{"formula": "LaIr₃Zn₂", "sg": "P6/mmm", "xc": "DFT-r2SCAN", "volume of the conventional unit cell (Z = 1) [Å³]": 104.4}
{"formula": "Ta₈InTe", "sg": "Cmcm", "xc": "r2SCAN+rVV10", "unit cell volume (Z = 4) [Å³]": 784.0}